Simulation summary

1. In₃AlO₆ (R3̄): r2SCAN volume of the unit cell (hexagonal axes, 60 atoms) 709.5 Å³, volume per atom 11.82 Å³
2. CdZn₅STe₅ (Cm): PBEsol volume of the conventional unit cell 654.5 Å³, number of atoms in the cell 24, volume per atom 27.27 Å³
3. Pd₂Ni (I4/mmm): EAM (force field) volume of the unit cell 82.25 Å³, number of atoms in the cell 6
4. TiO (P-6m2): PET-MAD-S 1.6 (machine-learned potential) cell volume (2 atoms) 19.11 Å³